First-principles data

crystal	space group	functional	result
NiSi	C2/m	HSE06	unit cell volume 188.9 Å³; number of atoms in the cell 16; volume per atom 11.81 Å³
AgIn5S4Se4	P-42m	OFR2	volume of the conventional unit cell (14 atoms) 372.2 Å³